DFT results

Ca2CoNi3As4 (P-4m2) by r2SCAN meta-GGA -> log moment slope with log volume 1.27, hydrostatic bulk modulus 107 GPa